Calculations on ordered Rb$_{0.5}$Li$_{0.5}$Sn (#142) with r2SCAN+rVV10 yield an enthalpy of formation of -0.30 eV/atom.